First-principles data

ZnAu5Ag4 (space group #123)
functional: r2SCAN meta-GGA
electric field gradient (EFG) Vzz at zinc nuclei: -1.50 ×10²¹ V/m²
asymmetry parameter of the electric field gradient at Zn: 0.00
absolute value of eQV_zz/h at the zinc nucleus: 4.41 MHz
highest pure quadrupole resonance frequency of zinc: 1.32 MHz

AlRu2LaC (space group #63)
functional: r2SCAN meta-GGA
electric field gradient (EFG) Vzz at lanthanum nuclei: -6.97 ×10²¹ V/m²
asymmetry parameter of the electric field gradient at La: 0.63
absolute value of eQV_zz/h at the lanthanum nucleus: 34.7 MHz
highest pure quadrupole resonance frequency of lanthanum: 7.13 MHz
electric field gradient (EFG) Vzz at ruthenium nuclei: 3.10 ×10²¹ V/m²
asymmetry parameter of the electric field gradient at Ru: 0.84

Zn3Nb3Ti2 (space group #47)
functional: r2SCAN meta-GGA
electric field gradient (EFG) Vzz at titanium nuclei: 3.23 ×10²¹ V/m²
asymmetry parameter of the electric field gradient at Ti: 0.45
absolute value of eQV_zz/h at the titanium nucleus: 19.3 MHz
highest pure quadrupole resonance frequency of titanium: 4.04 MHz

CaSrSi (space group #129)
functional: r2SCAN meta-GGA
electric field gradient (EFG) Vzz at strontium nuclei: -1.81 ×10²¹ V/m²
asymmetry parameter of the electric field gradient at Sr: 0.00
absolute value of eQV_zz/h at the strontium nucleus: 13.3 MHz
highest pure quadrupole resonance frequency of strontium: 2.22 MHz
electric field gradient (EFG) Vzz at calcium nuclei: 0.61 ×10²¹ V/m²
asymmetry parameter of the electric field gradient at Ca: 0.00

Ba4BiO6 (space group R-3c)
functional: r2SCAN meta-GGA
electric field gradient (EFG) Vzz at bismuth nuclei: -4.32 ×10²¹ V/m²
asymmetry parameter of the electric field gradient at Bi: 0.00
absolute value of eQV_zz/h at the bismuth nucleus: 44.1 MHz
highest pure quadrupole resonance frequency of bismuth: 7.34 MHz
electric field gradient (EFG) Vzz at oxygen nuclei: 6.64 ×10²¹ V/m²
asymmetry parameter of the electric field gradient at O: 0.28

ZnPd3 (space group #221)
functional: r2SCAN meta-GGA
electric field gradient (EFG) Vzz at palladium nuclei: -1.04 ×10²¹ V/m²
asymmetry parameter of the electric field gradient at Pd: 0.00
absolute value of eQV_zz/h at the palladium nucleus: 16.6 MHz
highest pure quadrupole resonance frequency of palladium: 4.97 MHz
electric field gradient (EFG) Vzz at zinc nuclei: 0.00 ×10²¹ V/m²

TiW2 (space group P-3m1)
functional: r2SCAN meta-GGA
electric field gradient (EFG) Vzz at titanium nuclei: 1.32 ×10²¹ V/m²
asymmetry parameter of the electric field gradient at Ti: 0.04
absolute value of eQV_zz/h at the titanium nucleus: 7.91 MHz
highest pure quadrupole resonance frequency of titanium: 1.69 MHz
electric field gradient (EFG) Vzz at tungsten nuclei: -2.26 ×10²¹ V/m²
asymmetry parameter of the electric field gradient at W: 0.25

Y5SbTe4 (space group #139)
functional: r2SCAN+rVV10
electric field gradient (EFG) Vzz at antimony nuclei: -3.72 ×10²¹ V/m²
asymmetry parameter of the electric field gradient at Sb: 0.00
absolute value of eQV_zz/h at the antimony nucleus: 48.8 MHz
highest pure quadrupole resonance frequency of antimony: 14.6 MHz

CeAg2TlBr6 (space group #146)
functional: r2SCAN+U
electric field gradient (EFG) Vzz at thallium nuclei: 4.74 ×10²¹ V/m²
asymmetry parameter of the electric field gradient at Tl: 0.00

VZrO4 (space group #14)
functional: r2SCAN+U
electric field gradient (EFG) Vzz at zirconium nuclei: 13.6 ×10²¹ V/m²
asymmetry parameter of the electric field gradient at Zr: 0.17
absolute value of eQV_zz/h at the zirconium nucleus: 57.9 MHz
highest pure quadrupole resonance frequency of zirconium: 17.3 MHz
electric field gradient (EFG) Vzz at vanadium nuclei: -6.41 ×10²¹ V/m²
asymmetry parameter of the electric field gradient at V: 0.87

Ga2Rh6B (space group #225)
functional: r2SCAN meta-GGA
electric field gradient (EFG) Vzz at rhodium nuclei: -5.06 ×10²¹ V/m²
asymmetry parameter of the electric field gradient at Rh: 0.00
electric field gradient (EFG) Vzz at gallium nuclei: 0.00 ×10²¹ V/m²
electric field gradient (EFG) Vzz at boron nuclei: 0.00 ×10²¹ V/m²

PdSb2F12 (space group P-1)
functional: r2SCAN+rVV10
electric field gradient (EFG) Vzz at antimony nuclei: -8.73 ×10²¹ V/m²
asymmetry parameter of the electric field gradient at Sb: 0.89
absolute value of eQV_zz/h at the antimony nucleus: 115 MHz
highest pure quadrupole resonance frequency of antimony: 30.9 MHz

laurionite-type lead hydroxybromide
functional: r2SCAN meta-GGA
electric field gradient (EFG) Vzz at hydrogen nuclei: 4.31 ×10²¹ V/m²
asymmetry parameter of the electric field gradient at H: 0.01
absolute value of eQV_zz/h at the hydrogen nucleus: 0.298 MHz
highest pure quadrupole resonance frequency of hydrogen: 0.224 MHz
electric field gradient (EFG) Vzz at bromine nuclei: 4.75 ×10²¹ V/m²
asymmetry parameter of the electric field gradient at Br: 0.29

Ru5VNb4 (space group #123)
functional: r2SCAN meta-GGA
electric field gradient (EFG) Vzz at vanadium nuclei: 0.83 ×10²¹ V/m²
asymmetry parameter of the electric field gradient at V: 0.00
absolute value of eQV_zz/h at the vanadium nucleus: 1.04 MHz
highest pure quadrupole resonance frequency of vanadium: 0.224 MHz

WNa6O6 (space group #148)
functional: r2SCAN meta-GGA
electric field gradient (EFG) Vzz at oxygen nuclei: 2.17 ×10²¹ V/m²
asymmetry parameter of the electric field gradient at O: 0.51
absolute value of eQV_zz/h at the oxygen nucleus: 1.35 MHz
highest pure quadrupole resonance frequency of oxygen: 0.386 MHz

Ga2Pd8Te (space group #71)
functional: r2SCAN meta-GGA
electric field gradient (EFG) Vzz at gallium nuclei: 2.23 ×10²¹ V/m²
asymmetry parameter of the electric field gradient at Ga: 0.46
absolute value of eQV_zz/h at the gallium nucleus: 9.22 MHz
highest pure quadrupole resonance frequency of gallium: 4.77 MHz
electric field gradient (EFG) Vzz at tellurium nuclei: 3.82 ×10²¹ V/m²
asymmetry parameter of the electric field gradient at Te: 0.35

AgPdMgSr (space group #160)
functional: r2SCAN meta-GGA
electric field gradient (EFG) Vzz at strontium nuclei: -5.16 ×10²¹ V/m²
asymmetry parameter of the electric field gradient at Sr: 0.00
absolute value of eQV_zz/h at the strontium nucleus: 38.0 MHz
highest pure quadrupole resonance frequency of strontium: 6.34 MHz
electric field gradient (EFG) Vzz at magnesium nuclei: 2.38 ×10²¹ V/m²
asymmetry parameter of the electric field gradient at Mg: 0.00

RuCaB4 (space group #55)
functional: r2SCAN meta-GGA
electric field gradient (EFG) Vzz at calcium nuclei: -0.91 ×10²¹ V/m²
asymmetry parameter of the electric field gradient at Ca: 0.85
absolute value of eQV_zz/h at the calcium nucleus: 0.894 MHz
highest pure quadrupole resonance frequency of calcium: 0.177 MHz
electric field gradient (EFG) Vzz at ruthenium nuclei: -1.99 ×10²¹ V/m²
asymmetry parameter of the electric field gradient at Ru: 0.92

Bi2Sr4O (space group #11)
functional: r2SCAN+rVV10
electric field gradient (EFG) Vzz at oxygen nuclei: -0.80 ×10²¹ V/m²
asymmetry parameter of the electric field gradient at O: 0.03
absolute value of eQV_zz/h at the oxygen nucleus: 0.495 MHz
highest pure quadrupole resonance frequency of oxygen: 0.148 MHz

PtGaSi (space group P4/nmm)
functional: r2SCAN meta-GGA
electric field gradient (EFG) Vzz at gallium nuclei: -0.56 ×10²¹ V/m²
asymmetry parameter of the electric field gradient at Ga: 0.00
absolute value of eQV_zz/h at the gallium nucleus: 2.31 MHz
highest pure quadrupole resonance frequency of gallium: 1.16 MHz
asymmetry parameter of the electric field gradient at Si: 0.00

AlIn5Mg6 (space group #71)
functional: r2SCAN meta-GGA
electric field gradient (EFG) Vzz at aluminum nuclei: -0.76 ×10²¹ V/m²
asymmetry parameter of the electric field gradient at Al: 0.17
absolute value of eQV_zz/h at the aluminum nucleus: 2.68 MHz
highest pure quadrupole resonance frequency of aluminum: 0.800 MHz

Bi2ZrRb2 (space group #72)
functional: r2SCAN+rVV10
electric field gradient (EFG) Vzz at rubidium nuclei: -1.53 ×10²¹ V/m²
asymmetry parameter of the electric field gradient at Rb: 0.77
absolute value of eQV_zz/h at the rubidium nucleus: 4.94 MHz
highest pure quadrupole resonance frequency of rubidium: 2.70 MHz
electric field gradient (EFG) Vzz at zirconium nuclei: -6.54 ×10²¹ V/m²
asymmetry parameter of the electric field gradient at Zr: 0.03

YNi2Al2 (space group I4/mmm)
functional: r2SCAN meta-GGA
electric field gradient (EFG) Vzz at yttrium nuclei: 7.63 ×10²¹ V/m²
asymmetry parameter of the electric field gradient at Y: 0.00
electric field gradient (EFG) Vzz at nickel nuclei: 0.94 ×10²¹ V/m²
asymmetry parameter of the electric field gradient at Ni: 0.00
absolute value of eQV_zz/h at the nickel nucleus: 3.70 MHz
highest pure quadrupole resonance frequency of nickel: 1.85 MHz

IrZn7 (space group Fm-3m)
functional: r2SCAN meta-GGA
electric field gradient (EFG) Vzz at iridium nuclei: 0.00 ×10²¹ V/m²

BiCdBaK2Sb (space group #26)
functional: r2SCAN+rVV10
electric field gradient (EFG) Vzz at barium nuclei: 5.12 ×10²¹ V/m²
asymmetry parameter of the electric field gradient at Ba: 0.15
absolute value of eQV_zz/h at the barium nucleus: 29.2 MHz
highest pure quadrupole resonance frequency of barium: 14.7 MHz
electric field gradient (EFG) Vzz at cadmium nuclei: -3.49 ×10²¹ V/m²
asymmetry parameter of the electric field gradient at Cd: 0.87

Ga3AuRh4 (space group #123)
functional: r2SCAN meta-GGA
electric field gradient (EFG) Vzz at rhodium nuclei: -3.55 ×10²¹ V/m²
asymmetry parameter of the electric field gradient at Rh: 0.61

Pt5Pd2Mg (space group #139)
functional: r2SCAN meta-GGA
electric field gradient (EFG) Vzz at magnesium nuclei: -0.19 ×10²¹ V/m²
asymmetry parameter of the electric field gradient at Mg: 0.00
absolute value of eQV_zz/h at the magnesium nucleus: 0.926 MHz
highest pure quadrupole resonance frequency of magnesium: 0.278 MHz
asymmetry parameter of the electric field gradient at Pd: 0.00

Mn2F5 (space group #15)
functional: r2SCAN+U
electric field gradient (EFG) Vzz at manganese nuclei: -1.63 ×10²¹ V/m²
asymmetry parameter of the electric field gradient at Mn: 0.26
absolute value of eQV_zz/h at the manganese nucleus: 13.0 MHz
highest pure quadrupole resonance frequency of manganese: 3.85 MHz

Y5AsTe4 (space group I4/mmm)
functional: r2SCAN+rVV10
electric field gradient (EFG) Vzz at arsenic nuclei: -7.02 ×10²¹ V/m²
asymmetry parameter of the electric field gradient at As: 0.00
absolute value of eQV_zz/h at the arsenic nucleus: 52.8 MHz
highest pure quadrupole resonance frequency of arsenic: 26.4 MHz

Cs2KLuF6 (space group Fm-3m)
functional: r2SCAN meta-GGA
electric field gradient (EFG) Vzz at cesium nuclei: 0.00 ×10²¹ V/m²
electric field gradient (EFG) Vzz at potassium nuclei: 0.00 ×10²¹ V/m²
electric field gradient (EFG) Vzz at lutetium nuclei: 0.00 ×10²¹ V/m²
electric field gradient (EFG) Vzz at fluorine nuclei: 0.66 ×10²¹ V/m²
asymmetry parameter of the electric field gradient at F: 0.00

Fe2Y5B6 (space group #166)
functional: r2SCAN meta-GGA
electric field gradient (EFG) Vzz at iron nuclei: 0.94 ×10²¹ V/m²
asymmetry parameter of the electric field gradient at Fe: 0.00
electric field gradient (EFG) Vzz at boron nuclei: 0.39 ×10²¹ V/m²
asymmetry parameter of the electric field gradient at B: 0.30
absolute value of eQV_zz/h at the boron nucleus: 0.383 MHz
highest pure quadrupole resonance frequency of boron: 0.194 MHz

AlZnCa2 (space group #38)
functional: r2SCAN meta-GGA
electric field gradient (EFG) Vzz at zinc nuclei: 7.35 ×10²¹ V/m²
asymmetry parameter of the electric field gradient at Zn: 0.64
absolute value of eQV_zz/h at the zinc nucleus: 21.7 MHz
highest pure quadrupole resonance frequency of zinc: 6.09 MHz
electric field gradient (EFG) Vzz at aluminum nuclei: 2.86 ×10²¹ V/m²
asymmetry parameter of the electric field gradient at Al: 0.60